compound & symmetry & case & method & EB of the lowest-lying direct exciton [eV] & EX (lowest bright state) [eV] & RI at 589 nm (incl. excitons) \\
\hline
AcKSe2 & R-3m, rhombohedral & biaxial ε∥ = -3%, (0001) plane & HSE06+BSE & 0.460 & 2.916 & 2.538 \\